Calculated properties

- O5 Sn1 W1 (Cc): r2SCAN unit cell volume 337.1 Å³, number of formula units Z 4, volume per atom 12.04 Å³
- NiAs-type TiAs: PBEsol unit cell volume (Z = 2) 68.54 Å³, volume per atom 17.13 Å³
- Au1 Cs4 O2 Rb1 Se1 (P4/mmm): r2SCAN unit-cell volume (9 atoms) 330.2 Å³
- Ni8 Pd1 S8 (Fm-3m): r2SCAN cell volume 1036 Å³, number of atoms in the cell 68
- Mo1 Re3 Sn4 W4 (Amm2): r²SCAN+rVV10 unit cell volume 435.1 Å³, number of formula units Z 2
- Pb4CdSe5 (I4/mmm): BLYP unit cell volume (Z = 2) 629.2 Å³
- Na1 Sb1 Se1 Te1 (P3m1): PBEsol volume of the unit cell 133.9 Å³, number of atoms in the cell 4
- Al1 Co3 Cu3 (Imm2): PBEsol cell volume V 157.6 Å³, number of atoms in the cell 14, volume per atom 11.26 Å³
- cubic Li3Sb: PBE+D3(BJ) unit-cell volume (16 atoms) 259.1 Å³
- Heusler ScPd2In: PBE unit cell volume 285.8 Å³, number of atoms in the cell 16
- As1 Li2 Na1 O4 (Pmn21): r2SCAN conventional cell volume 182.1 Å³, number of atoms in the cell 16
- C2 Si1 Ti1 (P63mc): PBE+SOC conventional cell volume (8 atoms) 94.55 Å³
- ordered MoGe0.5Sn0.5 (R-3m): r2SCAN cell volume (hexagonal axes) 528.4 Å³, number of atoms in the cell 24, volume per atom 22.02 Å³
- Mg2Cd2SeTe3 (Amm2): MACE-MPA-0 (machine-learned potential) unit-cell volume 541.6 Å³, number of formula units Z 2, volume per atom 33.85 Å³
- antiperovskite Sr3SnO (Pm-3m): PBEsol+D3 unit-cell volume 129.6 Å³, number of formula units Z 1
- Co2 Cu2 In3 Sb3 (P3m1): PET-OMat-S (machine-learned potential) cell volume 199.4 Å³, number of formula units Z 1